First-principles data

Calculations on PtPd6Mg (P4/mmm) with DFT (r2SCAN) yield a free-carrier plasma energy without interband screening of 4.87 eV, a minimum unscreened ħω_p over polarizations of 4.74 eV, a plasmonic quality factor −ε_1/ε_2 at 633 nm of 0.73, a solar absorptance at zero transmittance of 29 %, a visible transmittance T_vis at a film thickness of 10 nm of 25 % and a spectral width of the indefinite-permittivity range of 0.00 eV.